DFT results

r²SCAN gives orthorhombic CaAgAl2 (Cmcm) a unit cell volume (Z = 4) of 326.9 Å³.

r²SCAN predicts that monoclinic Ga2BiSbS4 (P2/m) has a unit cell volume (Z = 1) of 183.4 Å³ and a volume per atom of 22.93 Å³.

rev-vdW-DF2 predicts that orthorhombic lead(II) sulfide (PbS) (Cmcm) has a unit cell volume of 208.0 Å³, a number of atoms in the cell of 8 and a volume per atom of 26.00 Å³.

r²SCAN predicts that tetragonal K2HgO2 (I4/mmm) has a unit cell volume (Z = 2) of 212.0 Å³.